At the r2SCAN with HSE06 band edges level, the point defect Al<sub>Si</sub> in Cu<sub>2</sub>ZnSiS<sub>4</sub> (Pc) (growth conditions giving the lowest defect formation energy) shows a formation energy with Fermi level at valence band top (charge 0) of 1.18 eV and a formation energy with Fermi level at valence band top (charge -1) of 1.35 eV.

At the r2SCAN with HSE06 band edges level, the point defect Vac<sub>P</sub> in LaZnPO (P4/nmm) (growth conditions giving the lowest defect formation energy) (remark: further charges may be stable) shows a formation energy with Fermi level at valence band top (charge +3) of 0.56 eV, a formation energy with Fermi level at valence band top (charge +2) of 0.22 eV, a formation energy with Fermi level at valence band top (charge +1) of -0.07 eV and a formation energy with Fermi level at valence band top (charge 0) of 1.36 eV.

At the r2SCAN+rVV10 with HSE06 band edges level, interstitial Pd in 2H-MoS2 (P63/mmc) (in the growth that favours it most) (remark: further charges may be stable) shows a formation energy with Fermi level at valence band top (charge +2) of 1.74 eV, a formation energy with Fermi level at valence band top (charge +1) of 1.36 eV and a formation energy with Fermi level at valence band top (charge 0) of 1.20 eV.

At the r2SCAN+rVV10 with HSE06 band edges level, vanadium on the tin site in Ag<sub>2</sub>CdSnSe<sub>3</sub>S (Cm) (growth conditions giving the lowest defect formation energy) shows a formation energy with Fermi level at valence band top (charge +1) of 1.10 eV, a formation energy with Fermi level at valence band top (charge 0) of 1.38 eV and a formation energy with Fermi level at valence band top (charge -1) of 2.30 eV.

According to r2SCAN+rVV10 with HSE06 band edges, interstitial Se in WSeS (P-6m2) (in the growth that favours it most) has a formation energy with Fermi level at valence band top (charge +1) of 3.84 eV, a formation energy with Fermi level at valence band top (charge 0) of 3.97 eV, a formation energy with Fermi level at valence band top (charge -1) of 5.57 eV and a formation energy with Fermi level at valence band top (charge -2) of 6.76 eV.

According to r2SCAN with HSE06 band edges, Sr vacancy in SrCa2O3 (P-3m1) (in the growth that favours it most) has a formation energy with Fermi level at valence band top (charge +2) of 3.26 eV, a formation energy with Fermi level at valence band top (charge -1) of 3.78 eV and a formation energy with Fermi level at valence band top (charge -2) of 5.03 eV.

According to r2SCAN+rVV10 with HSE06 band edges, Zr on La's site in TlLaGeSe4 (Pbca) (in the growth that favours it most) has a formation energy with Fermi level at valence band top (charge +1) of -0.11 eV, a formation energy with Fermi level at valence band top (charge 0) of 1.33 eV and a formation energy with Fermi level at valence band top (charge -1) of 2.88 eV.

At the r2SCAN with HSE06 band edges level, the point defect Vac<sub>Sn</sub> in Zn<sub>2</sub>SnSiP<sub>4</sub> (I-4) (growth conditions giving the lowest defect formation energy) (remark: further charges may be stable) shows a formation energy with Fermi level at valence band top (charge +2) of 1.40 eV, a formation energy with Fermi level at valence band top (charge +1) of 1.90 eV, a formation energy with Fermi level at valence band top (charge 0) of 2.75 eV, a formation energy with Fermi level at valence band top (charge -1) of 4.89 eV, a formation energy with Fermi level at valence band top (charge -2) of 5.97 eV and a formation energy with Fermi level at valence band top (charge -3) of 7.48 eV.

According to r2SCAN+rVV10 with HSE06 band edges, the point defect Vac<sub>In</sub> in In<sub>2</sub>AsP (I-42d) (growth conditions giving the lowest defect formation energy) (remark: further charges may be stable) has a formation energy with Fermi level at valence band top (charge +1) of 2.16 eV, a formation energy with Fermi level at valence band top (charge 0) of 3.00 eV, a formation energy with Fermi level at valence band top (charge -1) of 3.87 eV, a formation energy with Fermi level at valence band top (charge -2) of 4.50 eV and a formation energy with Fermi level at valence band top (charge -3) of 5.17 eV.

According to r2SCAN with HSE06 band edges, the point defect Se<sub>S</sub> in Ca<sub>5</sub>SeS<sub>4</sub> (C2/m) (Wyckoff position 4i (0.4, 0, 0.1), at the chemical potential limit that most favours the defect) has a formation energy with Fermi level at valence band top (charge 0) of 0.06 eV.

At the r2SCAN with HSE06 band edges level, the point defect Sc<sub>i</sub> in LiScO<sub>2</sub> (I4<sub>1</sub>/amd) (growth conditions giving the lowest defect formation energy) (remark: further charges may be stable) shows a formation energy with Fermi level at valence band top (charge +3) of -11.55 eV, a formation energy with Fermi level at valence band top (charge +2) of -6.90 eV and a formation energy with Fermi level at valence band top (charge +1) of -1.85 eV.

According to r2SCAN+rVV10 with HSE06 band edges, the point defect O<sub>Se</sub> in InSbSe (Pm) (1a site (0.6, 0, 0.86), most favorable growth conditions for the defect) has a formation energy with Fermi level at valence band top (charge 0) of 0.87 eV, a formation energy with Fermi level at valence band top (charge -1) of 2.55 eV and a formation energy with Fermi level at valence band top (charge -2) of 4.44 eV.